Simulation summary

DFT-r2SCAN run on crystalline Pt on top of amorphous ZrO2 (remark: a learned potential made the glass; this method failed its lab check) finished: effective work function = 5.227 eV
DFT-r2SCAN run on LaCuxAl1−xO3 (x = 0.875) (R-3c), random-alloy phase finished: mean nearest neighbour distances (Cu–O) = 1.95 Å, mean nearest neighbour distances (Al–O) = 1.91 Å
r²SCAN+rVV10 run on CuGeScTe3 (Cmcm) finished: resistivity times mean free path along worst axis = 148 ×10⁻¹⁶ Ω m²
DFT-HSE06 run on AgAlCd2O4 (I-42m), Al-site Si finished: transition level above valence band (+1/0) = 1.34 eV, transition level below conduction band (+1/0) = 0.02 eV
PET-OMat-S (machine-learned potential) run on AsSc2Se (P63/mmc) finished: shear modulus (Hill average) = 50.54 GPa, Young's modulus (Hill average) = 125.1 GPa, elastic constant C11 = 133.1 GPa, elastic constant C12 = 46.02 GPa, elastic constant C13 = 52.62 GPa, elastic constant C33 = 146.6 GPa
r²SCAN+rVV10 shifted to the HSE06 gap run on Tl3Sc3USe8 (R-3m) finished: computed onset above band gap = 0.27 eV, onset of direct absorption at 10 per μm = 3.07 eV, direct absorption at 589 nm = 2.9 per μm, efficiency of an ideal solar cell 0.5 μm thick by direct absorption = 19.4 %
PET-OMAD-S (machine-learned potential) run on Zn4SiGeSe8 (I-4) finished: shear modulus (Hill average) = 19.83 GPa, Young's modulus (Hill average) = 52.47 GPa, highest zone-centre vibration of the computed cell = 422.9 cm⁻¹, energy of mixing from Zn2SiSe4 and Zn2GeSe4 in the I-42d structure = 0.848 meV/atom, Poisson's ratio (Hill average) = 0.323
DFT-r2SCAN run on BaCa2NiSr (P4/mmm) finished: colour CIELAB (L*) = 75, colour CIELAB (a*) = 2, colour CIELAB (b*) = -5, colour CIELAB (C*) = 5
DFT-r2SCAN run on FeSe5Th2 (C2/c), temp. 300 K finished: lattice thermal conductivity within one 100 nm grain (a) = 1.0 W/(m K), lattice thermal conductivity within one 100 nm grain (b) = 0.81 W/(m K), lattice thermal conductivity within one 100 nm grain (c) = 1.2 W/(m K)
r²SCAN+U, scaled to measurement run on Mg6GeO8 (Fm-3m) finished: energy of Mn²⁺'s emission from r2SCAN+U = 1.68 eV
r²SCAN+rVV10 run on K4Te4Zr (P42/nmc) finished: energy above hull = 0.0 meV/atom, cohesive energy = 3.41 eV/atom, density = 3.38 g/cm³, formation energy with spin-orbit coupling = -1.212 eV/atom
TM run on AlV3 (P4/mmm) finished: computed band gap = 0.00 eV; vs experiment: AlV3 (phase not stated): band gap = 0 eV (a metal, no gap)
DFT-r2SCAN run on Cu4Ge4Tm3 (Immm) finished: states at the Fermi level = 0.19 per eV per atom
DFT-r2SCAN run on Hf3KTe6 (P-3m1) finished: bulk modulus = 24 GPa
DFT-r2SCAN run on AlGaLa4Zn2 (R-3m) finished: electrons per atom (filled shells, Ga 4s) = 1.2, band centre from the Fermi level (filled shells, Ga 4s) = -5.78 eV, electrons per atom (filled shells, Ga 4p) = 2.2, band centre from the Fermi level (filled shells, Ga 4p) = -1.20 eV, electrons per atom (filled shells, Al 3p) = 2.2, band centre from the Fermi level (filled shells, Al 3p) = -1.24 eV
DFT-r2SCAN run on CO6Sr2W (P-1) finished: volume = 12.1 Å³ per atom
r²SCAN with HSE06 band edges run on CdF6Sn (R-3), vacancy on the F sublattice, at the chemical potential limit most favorable to the defect finished: formation energy with Fermi level in mid gap = -0.10 eV
DFT-r2SCAN run on Ir5NbTi2 (Pbam) finished: wavelength (dip in reflectance) = 520 nm, reflectance (dip in reflectance) = 57 %
r²SCAN+rVV10 run on Cl8Ga2KNa (R-3) finished: electron density of states mass = 0.56 m_e, effective density of conduction states at 300 K = 1e+19 per cm³, distance to the next conduction band = 0.67 eV, hole mass = 13 m_e, hole density of states mass = 22 m_e, effective density of valence states at 300 K = 2.6e+21 per cm³
r²SCAN+rVV10 run on Cs4H6Ir (R-3c) finished: states at the Fermi level = 0.20 per eV per atom
DFT-r2SCAN run on O6SnSr2Ti (C2/m) finished: energy above hull = 8 meV/atom, cohesive energy = 5.82 eV/atom, density = 5.78 g/cm³, formation energy with spin-orbit coupling = -2.958 eV/atom
DFT-r2SCAN run on Ca2O6SbSc (P21/m) finished: formation energy = -2.94 eV per atom
DFT (LDA) run on Cl4Cs2F2Se (I4/mmm), Se-site Bi, 1 out of 4 (remark: doubtful: the moment doesn't fit the electron count, so bands are partly filled on this k-mesh) finished: net spin moment of the cell = 0.833 μB, largest spin moment on one atom = 0.134 μB
DFT-r2SCAN run on Mn4As3 (C2/m) finished: magnetisation = 0.41 T, spin polarisation at Fermi level = 26 %
r²SCAN+U run on BaCrF7Zn (P21/c) finished: nearest neighbours (Cr–F) = 1.87 Å, nearest neighbours (Zn–F) = 1.91 Å, nearest neighbours (Ba–F) = 2.62 Å
DFT-r2SCAN run on Ga2NiPd6 (Fmmm) finished: quadrupole coupling size (Ga) = 8.11 MHz, highest NQR line (Ga) = 4.53 MHz
MACE-MPA-0 (machine-learned potential) run on C2GaHgMn4 (P-6m2) finished: bulk modulus = 121 GPa
r²SCAN+U run on O16P4SbV3 (Pm) finished: other spins edge below the valence band top = 0.87 eV, other spins edge above the conduction band bottom = 1.21 eV
DFT-r2SCAN run on FeIrSe4 (P21/c) finished: volume = 18.4 Å³ per atom
DFT-r2SCAN run on TiAl2Ge (I4/mmm) finished: shear modulus = 82 GPa, Young's modulus = 199 GPa
r²SCAN+rVV10 shifted to the HSE06 gap run on Cu2PS5 (P1) finished: refractive index at 589 nm (at 23° from c) = 1.07, refractive index at 589 nm (at 27° from b) = 1.93, refractive index at 589 nm (at 62° from a) = 2.07
DFT-HSE06 run on Mg3Te4Zn (P-43m), antisite Te on the Zn sublattice (remark: further charges may be stable) finished: transition level above valence band (+2/+1) = 0.37 eV, transition level below conduction band (+2/+1) = 2.45 eV, transition level above valence band (+1/0) = 0.70 eV, transition level below conduction band (+1/0) = 2.12 eV, transition level above valence band (0/-2) = 1.90 eV, transition level below conduction band (0/-2) = 0.92 eV